Simulation summary

K2Mo3O10 (C2/c) was studied in revPBE (remark: it relaxed far from the starting structure; of the electrons alone, at long wavelengths), where its refractive index equals 1.68 and its birefringence equals 0.104.

Within r2SCAN with independent particles and G0W0's gap, at long wavelengths, aragonite CaCO3 (Pnma) (on the r2SCAN structure) is found to have a refractive index of 1.60 and a birefringence of 0.151. Experimentally, CaCO3 (Pnma) has a refractive index of 1.63 (aragonite, at 589 nm, mean of principal indices) and a size of the birefringence of 0.155 (aragonite, at 589 nm, biaxial, gamma minus alpha).

BaZnP2O7 (P-1) (on the r2SCAN+rVV10 structure) was studied in r²SCAN (remark: of the electrons alone, at long wavelengths), where its refractive index equals 1.70 and its birefringence equals 0.0421.